First-principles data

Ag3Sn2Ge3P6 in I-43m, temperature: 300 by r2SCAN => four-phonon (4ph) share of scattering among the phonons responsible for heat transport at room temperature from the Peierls–Boltzmann equation in r2SCAN 18.8 %